Calculated properties

r²SCAN gives MgGa2 in P63/mmc a magnetic moment of 0.00 μ_B/atom.